Formula & Symmetry & Case & Theory & Remark & Result \\
\hline
Sn4Pt4Ba3 & Immm & - & r2SCAN meta-GGA & - & volume per atom 27.6 Å³/atom \\
MgCuSr3P2F3 & P-3m1 & - & r2SCAN meta-GGA & - & net magnetic moment μ 0.00 Bohr magnetons per atom \\
ZrB2/CdTe(110) Schottky junction & - & - & r2SCAN meta-GGA & - & interface energy per unit area 1.77 J/m² \\
Bi2Sr6ON & Fm-3m & - & r2SCAN+rVV10 & - & V_zz(N) 0.00 ×10²¹ V/m² \\
yttrium scandate & P63cm & scandium-site zirconium & DD-RSH-CAM & - & (+1/0) charge transition level above the VBM 5.15 eV; (+1/0) charge transition level below the CBM 1.30 eV; (0/-1) charge transition level above the VBM 5.73 eV; (0/-1) charge transition level below the CBM 0.72 eV \\
V3Si/AlGaN2(10-10) Schottky junction & - & - & r2SCAN meta-GGA & - & interface energy per unit area 1.98 J/m² \\
PdMg2O4 & Cmmm & - & HSE06 hybrid DFT & - & computed minimum vertical gap between the valence and conduction bands 3.41 eV; computed E_g^SOC 3.41 eV \\
Y4PS3 & I4/mmm & - & r2SCAN meta-GGA & - & real part of the dielectric constant at a wavelength of 633 nm -3.8; imaginary dielectric function ε_2(633 nm) 1.3 \\
AlNaCs2BrF5 & I4mm & - & DFT (PBEsol) & doubtful: the cell and its end members may not have kept one structure & mixing enthalpy with respect to Fm-3m Cs2NaAlF6 and Fm-3m Cs2NaAlBr6 72.10 meV atom⁻¹ \\
scheelite zirconium germanate & - & - & HSE06 hybrid DFT & - & net magnetic moment μ 0.00 Bohr magnetons per atom \\
cubic CdS(111)A/InSe(0001) [P63/mmc] heterojunction & - & - & r2SCAN+rVV10 with HSE06 band edges & - & VBO (CdS relative to InSe) 0.31 eV; CBO (CdS relative to InSe) 1.30 eV \\
melt-quenched amorphous Hf33.33O66.67 & - & hafnium-site lutetium, site-to-site average & HSE06 hybrid DFT & this method missed its lab check; a learned potential made the glass; only 1 of 6 sites gave a value & vertical transition level (-1 → 0) relative to the valence band maximum 0.04 eV; energy separation from the vertical -1 → 0 level up to the conduction band edge 5.39 eV \\
BaZr4(PO4)6 & R-3 & (10-14) surface, ending in O over Zr2O2, from the bulk band edges & HSE06 hybrid DFT & - & surface ionisation energy 8.42 eV \\
Cu4Au5Ge & P4/mmm & - & r2SCAN meta-GGA & - & plasma energy ħω_p 6.91 eV; √⟨v_F²⟩ 9.89 ×10⁵ m/s; figure of merit ρ_0λ 10.7 ×10⁻¹⁶ Ω m²; minimum unscreened plasma frequency 6.85 eV; largest principal plasma frequency 7.05 eV; product of bulk resistivity and mean free path (ρ_0λ) along the optimal axis 10.2 ×10⁻¹⁶ Ω m² \\
HgC4N3H5Cl2 & P21/m & - & r2SCAN+rVV10 & - & mean Hg Bader volume 19.7 Å3; mean C Bader volume 9.0 Å3; mean N Bader volume 14.5 Å3; mean H Bader volume 4.6 Å3; mean Cl Bader volume 29.3 Å3 \\
lithium aluminum telluride & I-42d & aluminum-site magnesium & r2SCAN+rVV10 with HSE06 band edges & further charges may be stable & (0/-1) charge transition level above the VBM 0.55 eV; (0/-1) charge transition level below the CBM 2.53 eV \\
CsTcS2O8 & P-3 & - & r2SCAN meta-GGA & - & effective mass of conduction electrons within the a–b plane 7.0 m0 \\
CaLa3GaSi3 & Pmm2 & - & r2SCAN meta-GGA & - & 44 component of the elastic stiffness tensor in Voigt notation 34.3 GPa; 55 component of the elastic stiffness tensor in Voigt notation 30.3 GPa; 66 component of the elastic stiffness tensor in Voigt notation 65.5 GPa \\
lanthanum fluoride & P63/mmc & - & r2SCAN meta-GGA & - & highest infrared-active longitudinal optical mode frequency 462 cm⁻¹ \\
Cu4Pt5Ni & P4/mmm & - & r2SCAN meta-GGA & - & computed E_g^SOC 0.00 eV \\
Sr2La2CoRh & C2/m & 2 + 2 superlattice & AM05 & - & computed E_gap 0.00 eV \\
Tl4HClBr2 & P2/m & - & DD-RSH-CAM & - & computed E_gap 2.11 eV \\
tetragonal La2O2Te(103)/tetragonal Nd2O2Te(103) junction & - & - & r2SCAN+rVV10 & - & work of interfacial separation 1.75 J/m²; shortest film–substrate distance 2.35 Å; interface dipole (ID) -0.208 eV \\
NbVW4 & P4/mmm & - & r2SCAN meta-GGA & - & computed E_g^SOC 0.00 eV \\